According to r²SCAN, orthorhombic GaMg3Zn2 [Cmmm, orthorhombic] has an energy above hull of 77 meV/atom, a cohesive energy of 1.90 eV/atom, a states at Fermi level of 0.32 per eV per atom, an unenhanced Sommerfeld coefficient of 4.44 mJ/(mol K²) and a density of 4.26 g/cm³. According to r²SCAN, NaCa2Al2(PO4)2(OH)F4·2H2O [P21/m] has an isochoric heat capacity (50 K) of 43 J/(mol K), an isochoric heat capacity (100 K) of 148 J/(mol K), an isochoric heat capacity (200 K) of 310 J/(mol K), an isochoric heat capacity (298 K) of 408 J/(mol K), an isochoric heat capacity (600 K) of 543 J/(mol K) and an isochoric heat capacity (1000 K) of 602 J/(mol K). According to r2SCAN+rVV10, amorphous Si41Na32Al27 oxide (remark: a learned potential made the glass) has a vibrational entropy at 300 K of 2.08 k_B per atom and a zero-point energy of 88.5 meV/atom. At the r²SCAN level, orthorhombic C2La2Mo [Pnma, orthorhombic] shows an energy above hull of 34 meV/atom, a cohesive energy of 5.98 eV/atom, a states at Fermi level of 0.51 per eV per atom, an unenhanced Sommerfeld coefficient of 6.05 mJ/(mol K²) and a density of 6.63 g/cm³. At the PBEsol+DMFT level, monoclinic Se3SnTeV [Pm, monoclinic] shows an electronic heat capacity coefficient γ of 17.250 mJ/(mol K²). According to r²SCAN, orthorhombic LaRuY2 [Cmcm, orthorhombic] has an energy above hull of 38 meV/atom, a cohesive energy of 4.87 eV/atom, a states at Fermi level of 0.96 per eV per atom, an unenhanced Sommerfeld coefficient of 9.08 mJ/(mol K²) and a density of 6.04 g/cm³. According to r2SCAN+rVV10, harmonic, at constant volume, In4AsSe [P-3m1] has a harmonic heat capacity at 298 K by r2SCAN of 147.0 J/(mol K). According to r²SCAN, cubic GaMnRhZn [F-43m, cubic] has a cohesive energy of 3.68 eV/atom, a states at Fermi level of 0.36 per eV per atom, an unenhanced Sommerfeld coefficient of 3.40 mJ/(mol K²) and a density of 8.86 g/cm³. According to r²SCAN, hexagonal IrMg3Rh2Sn3 [P-62m, hexagonal] has an energy above hull of 92 meV/atom, a cohesive energy of 4.07 eV/atom, a states at Fermi level of 0.41 per eV per atom, an unenhanced Sommerfeld coefficient of 8.82 mJ/(mol K²), a density of 8.68 g/cm³ and a formation energy with spin-orbit coupling of -0.404 eV/atom. According to PET-MAD, harmonic, on a structure that the potential relaxed and DFT didn't, monoclinic C2LaSc [C2/m, monoclinic] has a ratio of the lowest phonon gap's upper edge to its lower (1 if there is no gap) by a learned potential of 2.98, a zero-point energy by a learned potential of 55.8 meV per atom and a vibrational entropy at 298 K by a learned potential of 101.6 J/(mol K). At the r²SCAN level, monoclinic C3Ga3Mn4V2 [C2/c, monoclinic] shows an energy above hull of 53 meV/atom, a cohesive energy of 4.75 eV/atom, a states at Fermi level of 0.46 per eV per atom, an unenhanced Sommerfeld coefficient of 13.2 mJ/(mol K²) and a density of 6.74 g/cm³. According to r2SCAN+rVV10, amorphous AsSbSe (atomic ratio As:Sb:Se = 17:50:33) (remark: a learned potential made the glass) has a vibrational entropy at 300 K of 5.39 k_B per atom and a zero-point energy of 21.5 meV/atom. At the r²SCAN level, monoclinic Ca7Mg3 [C2/m, monoclinic] shows an energy above hull of 39 meV/atom, a cohesive energy of 1.99 eV/atom, a states at Fermi level of 1.15 per eV per atom, an unenhanced Sommerfeld coefficient of 27.0 mJ/(mol K²) and a density of 1.63 g/cm³. In the lab, Ca7Mg3 (amorphous) shows a density of 1.45 g/cm³ (metallic glass). At the r2SCAN+rVV10 level, orthorhombic Bi2SrZn2 [Fmmm, orthorhombic] shows an energy above hull of 118 meV/atom, a cohesive energy of 2.42 eV/atom, a states at Fermi level of 0.25 per eV per atom, an unenhanced Sommerfeld coefficient of 2.90 mJ/(mol K²), a density of 7.87 g/cm³ and a formation energy with spin-orbit coupling of -0.322 eV/atom. According to PBEsol+DMFT, ZrVSe2Te2 [P2/m] (on the lattice of ZrHfSe2Te2) has an electronic heat capacity coefficient γ of 45.846 mJ/(mol K²). According to r2SCAN+rVV10, Ca8Bi5Sb [I-4] has an energy above hull of 5 meV/atom, a cohesive energy of 3.43 eV/atom, a states at Fermi level of 0.68 per eV per atom, an unenhanced Sommerfeld coefficient of 22.5 mJ/(mol K²), a density of 5.64 g/cm³ and a formation energy with spin-orbit coupling of -1.071 eV/atom. According to PBEsol+DMFT, cubic Ga12Ti [Im-3, cubic] has an electronic heat capacity coefficient γ of 16.90 mJ/(mol K²). At the PBEsol+DMFT level, VW2Si6 [C222] shows an electronic heat capacity coefficient γ of 6.120 mJ/(mol K²). At the r²SCAN level, La8Co3Ag2 [P2/m] shows an energy above hull of 94 meV/atom, a cohesive energy of 3.98 eV/atom, a states at Fermi level of 0.86 per eV per atom, an unenhanced Sommerfeld coefficient of 26.5 mJ/(mol K²) and a density of 6.41 g/cm³. At the PET-MAD, harmonic, at constant volume, on a structure that the potential relaxed and DFT didn't level, monoclinic CuLa3O5 [P21/m, monoclinic] shows a harmonic heat capacity at 298 K by a learned potential of 192.6 J/(mol K). According to PBEsol+DMFT, a (010)-oriented surface of orthorhombic CoIn2 [Fddd, orthorhombic] (7.0 Å film) has an electronic heat capacity coefficient γ of 17.793 mJ/(mol K²). According to PBEsol+DMFT, trigonal ReS3TeV [P3m1, trigonal] (on the lattice of MoReS3Te) has an electronic heat capacity coefficient γ of 18.210 mJ/(mol K²). According to r²SCAN, tetragonal Ir4Rh5Ta4 [I4/m, tetragonal] has an energy above hull of 93 meV/atom, a cohesive energy of 7.32 eV/atom, a states at Fermi level of 0.65 per eV per atom, an unenhanced Sommerfeld coefficient of 20.0 mJ/(mol K²), a density of 17.04 g/cm³ and a formation energy with spin-orbit coupling of -0.597 eV/atom. According to r2SCAN+U, CaFeF4 [C2/c] has a vibrational entropy (50 K) of 8.4 J/(mol K), a vibrational entropy (100 K) of 36.6 J/(mol K), a vibrational entropy (200 K) of 98.4 J/(mol K), a vibrational entropy (298 K) of 147.0 J/(mol K), a vibrational entropy (600 K) of 243.6 J/(mol K) and a vibrational entropy (1000 K) of 318.6 J/(mol K).